Computed values

ScTaO4 (space group Pnc2, orthorhombic), N-for-O substitution, multiplicity 4, Wyckoff letter c, fractional position 0.34, 0.74, 0.56; r²SCAN with HSE06 band edges (remark: further charges may be stable); number of unpaired electrons in the +3 charge state 0.00; number of unpaired electrons in the +2 charge state 1; number of unpaired electrons in the -1 charge state 0.00